## monoclinic KMoO(P₂O₇) (space group P2₁/c)
HSE results
calculated smallest direct gap: 3.25 eV

## tetragonal YbIrGe₃ (space group I4mm)
r²SCAN results
ħω_p: 3.55 eV
rms Fermi velocity ⟨v_F²⟩^(1/2): 4.70 ×10⁵ m/s
electrical resistivity times electron MFP: 18.9 ×10⁻¹⁶ Ω m²
min. plasma freq.: 3.28 eV
highest plasma frequency ωp in any direction: 4.03 eV
ρλ product along the best axis: 14.0 ×10⁻¹⁶ Ω m²

## chalcopyrite BeSiAs₂, for T = 600 K
r²SCAN results
lattice contribution to the thermal conductivity: 49 W/m·K
isotopically pure lattice thermal conductivity: 49 W/m·K
phonon thermal conductivity κph in grains of size 100 nm: 19 W/m·K
thermal diffusivity of the lattice: 24 mm²/s
CV: 2.07 MJ/(m³ K)
mode-heat-capacity-weighted average anharmonic linewidth as a percentage of frequency: 0.63

## ScAlN₂(010) (Pmc2₁) [wurtzite (10-10)] on Ba₂ZrS₄(001) (I4/mmm)
r²SCAN+rVV10 results
work of separation W_sep: 1.65 J/m^2
shortest interatomic distance across the interface: 2.58 Å
dipole-induced potential shift at the interface: 0.36 eV

## orthorhombic Y₂Fe₃B₆ (space group Cmmm)
r²SCAN results
Fermi-level DOS projected onto Y 4d orbitals (per eV per Y atom): 0.32
Fermi-level DOS projected onto Fe 3d orbitals (per eV per Fe atom): 0.59
Fermi-level DOS projected onto B 2p orbitals (per eV per B atom): 0.12

## monoclinic Ca₅As₄P₄ (110) (space group C2/m), outermost layer P, subsurface As
r²SCAN results
surface energy σ: 0.9 J/m^2

## BaGa2Si2 (space group Cmcm), neutral O interstitial, 30-atom cell, from the pure elements
GGA-PBEsol results
defect formation energy: -3.4 eV

## gold(111) on top of zirconia(1̄11) (baddeleyite structure)
r²SCAN+rVV10 results
equilibrium interface separation deq: 2.08 Å

## hexagonal Hf₄SbAsP₂ (space group P6̄m2)
r²SCAN results
shear modulus of elasticity: 81.1 GPa
E: 203 GPa
Poisson ratio (ν): 0.25
volumetric mass density: 10.3 g/cc
K: 136 GPa
A^U: 0.71

## tetragonal Sr₃MnFeO₇ (space group I4mm)
HSE12s results
calculated electronic band gap: 0.0 eV

## orthorhombic Ag₃Zn₂In (space group Pmmn)
r²SCAN results
width of the hyperbolic region: 0.00 eV
absorptive part ε2 of the interband dielectric function averaged from 800 to 2500 nm: 31

## Ba2MnHfO6 (space group Fm-3m)
r²SCAN+U results
average Bader volume of Ba: 20.5 Å3
average Bader volume of Mn: 6.8 Å3
average Bader volume of Hf: 9.8 Å3
average Bader volume of O: 12.2 Å3

## reedmergnerite (NaSi₃BO₈)
r²SCAN results
static εr: 6

## germanium dioxide (100) (P4₂/mnm)/lead sulfide (100) (Fm3̄m) stack
r²SCAN+rVV10 with HSE06 band edges results
valence band offset of GeO₂ with respect to PbS: -3.68 eV

## tetragonal Y₂NiPd₃Al₄ (space group P4̄m2)
r²SCAN results
bare Drude plasma energy: 5.07 eV
minimum Drude plasma frequency over polarization directions: 4.04 eV
position of the lowest plasmon resonance: 14.13 eV
−Re(ε)/Im(ε) at a wavelength of 633 nm: 0.86
solar-weighted absorptance of an optically thick sample: 32 %
luminous transmittance of a 10 nm thick film: 41 %

## LiPt2Al4 (space group P4/mmm)
r²SCAN results
net magnetization: 0.0 μB/atom

## Ruddlesden-Popper SrLa₂Al₂O₇, Sr-site vacancy, under the most favorable growth conditions for the defect
r²SCAN with HSE06 band edges results
formation energy with the Fermi level at midgap: 1.89 eV

## monoclinic LiTlScCl₅ (space group C2/c)
r²SCAN+rVV10 results
V/N: 26 A^3/atom

## tetragonal carbon ditelluride (CTe₂) (space group P4₂/mnm)
rVV10 results
enthalpy of formation: 1.1 eV atom⁻¹

## monoclinic RbHgFe₂Cl₈ (space group C2/m)
r²SCAN+U+rVV10 shifted to the HSE06 gap results
calculated onset energy in excess of the band gap Eg: 0.50 eV
direct optical absorption onset E_onset at 10 μm⁻¹: 1.57 eV

## rhombohedral ZnInAsSe (space group R3m)
HSE06 with spin–orbit coupling results
intrinsic Seebeck coefficient along the a axis at 600 K: -370 μV/K
intrinsic Seebeck coefficient along the a axis at 900 K: -264 μV/K
undoped thermopower at 600 K with ∇T along c: -772 μV/K
undoped thermopower at 900 K with ∇T along c: -539 μV/K

## tetragonal RuNbO₄ (space group I4₁md)
r²SCAN results
magnetic moment at the Ru site: 0.59 μB

## rhombohedral Pt₅Te₆ (space group R3̄m), spin-orbit: if heavy
Ziman's formula (on r²SCAN's electron-phonon coupling, with PBEsol's spin-orbit correction) results
phonon-limited TCR at 300 K (r2SCAN, including any SOC correction): 0.347 % per K

## rhombohedral KCoAsO₄ (space group R3̄)
r²SCAN+U results
stiffness coefficient c15: 1.4 GPa

## 3C-silicon carbide, F replacing C
DD-RSH-CAM results
remark: further charges may be stable
zero-phonon energy for electron capture at a centre of charge +3: 1.31 eV
reorganization energy for electron capture by the q = +3 defect: 0.23 eV
avg. phonon energy (e⁻ capture at q = +3): 46 meV
lower bound on the HR factor for electron capture at charge +3: 5.1
classical CC-diagram barrier to nonradiative electron trapping by a defect of charge +3: 1.24 eV
PL band maximum ħω_max for radiative capture of a CBM electron in charge state +3: 1.08 eV

## monoclinic RuCo₂Ni (space group Cm), (010)-plane biaxial strain: +4.5%
PBEsol+DMFT results
calculated electronic band gap: 0.0 eV

## Ti7WN8 (space group Fm-3m), N 1s core level, reference: TiN, in space group 225
r²SCAN results
binding energy with respect to EF: 397.39 eV
core-level shift: 0.22 eV
initial-state shift: 0.22 eV
final-state relaxation component of ΔBE: 0.00 eV

## tetragonal MgAl₂Se₄ (space group I4̄)
AFQMC on cohesion (with the RPA's size correction) results
AFQMC cohesive energy: 3.95 eV atom⁻¹
relative correlation contribution to the cohesive energy: 34 %

## KGaUCl6 (space group P-31c)
r²SCAN+U results
saturation magnetisation μ_0M_s: 0.077 T

## trigonal BaMg₅As₄ (space group P3̄m1), Mg-on-Ba antisite, under the most favorable growth conditions for the defect
r²SCAN with HSE06 band edges results
formation energy with the Fermi level at midgap: 0.53 eV

## orthorhombic TaCoPtAl (space group Pmma)
GGA-PBEsol results
enthalpy of formation: -0.4 eV atom⁻¹

## Cd4S3Te (space group C2/c)
vdW-DF-cx results
DOS near EF (about ±0.4 eV): 0.244 states/eV per atom